formula; space group; method; estimated Ce³⁺ 5d–4f photoluminescence (PL) energy [eV]
triclinic Sr3P4O13; P-1, #2; an estimate of Ce³⁺'s light (r2SCAN+U ΔSCF and a learned potential's force constants, scaled to measurement); 3.75